scheelite-type BaWO4 (I41/a) by DFT (r2SCAN) -> E_surf of the energetically most favourable (001) termination 0.446 J m-2